| Compound | Symmetry | Functional | E_above_hull [meV per atom] | Cohesive energy [eV/atom] | DOS(E$_F$) [per eV per atom] | Unrenormalized Sommerfeld coefficient γ$_0$ [mJ/(mol K²)] | Mass per unit volume [g/cm3] |
|---|---|---|---|---|---|---|---|
| CaY$_3$ | R$\bar{3}$m | r²SCAN | 88 | 3.52 | 1.26 | 11.88 | 3.56 |